Computed values

Crystal & Symmetry & Method & Cell volume V (Z = 2) [Å³] \\
\hline
Na$_3$NpSn$_2$Te$_6$ & C2/m & r²SCAN+rVV10 & 755.3 \\